We ran PET-OMAD-S (machine-learned potential) on orthorhombic TiZnAl [Immm] and found that its unit cell volume is 181.7 Å³ and its number of atoms in the cell is 12.
We ran Hartree-Fock on perovskite calcium titanium oxide [Pnma] and found that its volume of the conventional unit cell (20 atoms) is 224.7 Å³ and its volume per atom is 11.23 Å³.
We ran PET-OMat-S (machine-learned potential) on Ti6Mo3WAl2 [I4mm] and found that its unit-cell volume is 387.6 Å³ and its number of formula units Z is 2.
When Hf2TiVO8 [Imm2] is calculated with PBEsol, the conventional cell volume (24 atoms) is 268.4 Å³.
When L10 NiPt [P4/mmm] is calculated with SevenNet-l3i5 (machine-learned potential), the unit cell volume is 26.80 Å³, the number of formula units Z is 1 and the volume per atom is 13.40 Å³.
When Li5Tl2 [R-3m] is calculated with r²SCAN, the cell volume V (hexagonal axes, 21 atoms) is 389.3 Å³ and the volume per atom is 18.54 Å³.
When Ba2CaP2 [P21/c] is calculated with r2SCAN+rVV10, the volume of the unit cell is 661.4 Å³, the number of formula units Z is 4 and the volume per atom is 33.07 Å³.
When triclinic C11H8N4O7 [P-1] is calculated with r2SCAN+rVV10, the conventional cell volume is 595.2 Å³, the number of atoms in the cell is 60 and the volume per atom is 9.920 Å³.